Sc3HfZn8 [P3m1, trigonal] / r²SCAN / energy above the hull (EAH) 29 meV per atom / cohesive energy (E_coh) 2.87 eV per atom / density of states at the Fermi energy 0.59 per eV per atom / unrenormalised electronic heat capacity coefficient 16.8 mJ/(mol K²) / ρ_calc 7.05 g/cm3 / formation energy with SOC -0.348 eV per atom
WCoPt2 (100) [I4/mmm, tetragonal], 7.5 Å thin film / PBEsol+DMFT / electronic specific-heat coefficient γ 30.492 mJ/(mol K²)
BaAsF [Cmcm, orthorhombic] / r2SCAN+rVV10 / 50 K vibrational entropy 15.6 J/(mol K) / 100 K vibrational entropy 43.2 J/(mol K) / 200 K vibrational entropy 84.9 J/(mol K) / 298 K vibrational entropy 112.5 J/(mol K) / 600 K vibrational entropy 163.5 J/(mol K) / 1000 K vibrational entropy 201.3 J/(mol K)
C8H5NiS5 [P2_1, monoclinic], P = 1.5 GPa / PBEsol+DMFT / electronic specific-heat coefficient γ 15.83 mJ/(mol K²)
Co4Al3Si [Im-3m, cubic] / PBEsol+DMFT / electronic specific-heat coefficient γ 32.976 mJ/(mol K²)
Ta3GaB2 [P63/mmc] / r²SCAN / energy above the hull (EAH) 104 meV per atom / cohesive energy (E_coh) 7.12 eV per atom / density of states at the Fermi energy 0.26 per eV per atom / unrenormalised electronic heat capacity coefficient 3.66 mJ/(mol K²) / ρ_calc 12.57 g/cm3 / formation energy with SOC -0.608 eV per atom
CoSi(BO3)2 [R-3] / r2SCAN+U / heat capacity Cv at 50 K 7 J/(mol K) / heat capacity Cv at 100 K 34 J/(mol K) / heat capacity Cv at 200 K 96 J/(mol K) / heat capacity Cv at 298 K 140 J/(mol K) / heat capacity Cv at 600 K 205 J/(mol K) / heat capacity Cv at 1000 K 231 J/(mol K)
Sc3CoAl3Si2 [P-62m] / r²SCAN / energy above the hull (EAH) 0.0 meV per atom / cohesive energy (E_coh) 4.84 eV per atom / density of states at the Fermi energy 0.30 per eV per atom / unrenormalised electronic heat capacity coefficient 6.30 mJ/(mol K²) / ρ_calc 3.72 g/cm3
rocksalt columbium carbide / r2SCAN with the coupling to phonons / Sommerfeld coefficient γ (r2SCAN, SOC-corrected where applicable) 3.30 mJ/(mol K²); vs measured: Sommerfeld coefficient = 2.6 mJ/(mol K²) (low-temperature specific heat)
GeSi5 [Cmc2_1, orthorhombic] / PET-OMAD-S (machine-learned potential) / lowest q = 0 optical phonon frequency ν_opt (minus sign if imaginary) 47.47 1/cm / average linear thermal expansion coefficient at 300 K 2.097 10⁻⁶/K / Gruneisen gamma at 300 K 0.298 / isobaric heat capacity at 300 K 124.20 J/(mol K) / entropy (298.15 K) 139.02 J/(mol K)
Y4SiI5 [C2/m, monoclinic] / r2SCAN+rVV10 / energy above the hull (EAH) 0.0 meV per atom / cohesive energy (E_coh) 4.33 eV per atom / density of states at the Fermi energy 0.34 per eV per atom / unrenormalised electronic heat capacity coefficient 8.0 mJ/(mol K²) / ρ_calc 5.10 g/cm3 / formation energy with SOC -1.370 eV per atom
V2CGa [R-3m, rhombohedral] / PBEsol+DMFT / electronic specific-heat coefficient γ 6.600 mJ/(mol K²)
Rh2AgSn4 [R-3m, rhombohedral] / PBEsol+DMFT / electronic specific-heat coefficient γ 7.021 mJ/(mol K²)
Ru6Al5Si [Cmmm, orthorhombic] / r²SCAN / energy above the hull (EAH) 0.0 meV per atom / cohesive energy (E_coh) 5.78 eV per atom / density of states at the Fermi energy 0.69 per eV per atom / unrenormalised electronic heat capacity coefficient 19.3 mJ/(mol K²) / ρ_calc 8.15 g/cm3
ordered Hf0.75Ti0.25O2 [P-43m, cubic] / GGA-PBEsol / lowest q = 0 optical phonon frequency ν_opt (minus sign if imaginary) 104.7 1/cm / average linear thermal expansion coefficient at 300 K 6.940 10⁻⁶/K / Gruneisen gamma at 300 K 1.698 / isobaric heat capacity at 300 K 56.79 J/(mol K) / entropy (298.15 K) 56.61 J/(mol K)
AgTeSe [I4mm] / r2SCAN+rVV10 / energy above the hull (EAH) 37 meV per atom / cohesive energy (E_coh) 2.83 eV per atom / density of states at the Fermi energy 0.40 per eV per atom / unrenormalised electronic heat capacity coefficient 2.85 mJ/(mol K²) / ρ_calc 7.24 g/cm3 / formation energy with SOC -0.030 eV per atom
Ag-substituted Ni3Sn4 (3 of 9 Ni sites) / r²SCAN / volume change on formation from the elements -7.80 % / energy of formation ΔEf -0.135 eV/atom / ΔE vs. competing phases 0.031 eV/atom
NiPt8 [I4/mmm, tetragonal] / r²SCAN / energy above the hull (EAH) 30 meV per atom / cohesive energy (E_coh) 5.58 eV per atom / density of states at the Fermi energy 0.88 per eV per atom / unrenormalised electronic heat capacity coefficient 18.72 mJ/(mol K²) / ρ_calc 19.78 g/cm3 / formation energy with SOC 0.001 eV per atom
Hf3Al7 [C2/m] / r²SCAN / energy above the hull (EAH) 44 meV per atom / cohesive energy (E_coh) 4.86 eV per atom / density of states at the Fermi energy 0.37 per eV per atom / unrenormalised electronic heat capacity coefficient 8.8 mJ/(mol K²) / ρ_calc 6.97 g/cm3 / formation energy with SOC -0.438 eV per atom
YMgPdCu [F-43m] / r²SCAN / energy above the hull (EAH) 75 meV per atom / cohesive energy (E_coh) 3.93 eV per atom / density of states at the Fermi energy 0.62 per eV per atom / unrenormalised electronic heat capacity coefficient 5.88 mJ/(mol K²) / ρ_calc 6.31 g/cm3
BaIn4Sn2 [Cmmm, orthorhombic] / r²SCAN / energy above the hull (EAH) 100 meV per atom / cohesive energy (E_coh) 2.86 eV per atom / density of states at the Fermi energy 0.45 per eV per atom / unrenormalised electronic heat capacity coefficient 7.49 mJ/(mol K²) / ρ_calc 6.46 g/cm3 / formation energy with SOC -0.268 eV per atom
MgRhSi2 [Cmcm, orthorhombic] / PBEsol+DMFT / electronic specific-heat coefficient γ 2.772 mJ/(mol K²)
LiRhPdSi [F-43m, cubic] / r²SCAN / energy above the hull (EAH) 3 meV per atom / cohesive energy (E_coh) 4.72 eV per atom / density of states at the Fermi energy 0.31 per eV per atom / unrenormalised electronic heat capacity coefficient 2.96 mJ/(mol K²) / ρ_calc 8.28 g/cm3
BaRhIrO6 [P312, trigonal] / r²SCAN / heat capacity Cv at 50 K 38.7 J/(mol K) / heat capacity Cv at 100 K 76.5 J/(mol K) / heat capacity Cv at 200 K 135.9 J/(mol K) / heat capacity Cv at 298 K 171.0 J/(mol K) / heat capacity Cv at 600 K 207.9 J/(mol K) / heat capacity Cv at 1000 K 218.7 J/(mol K)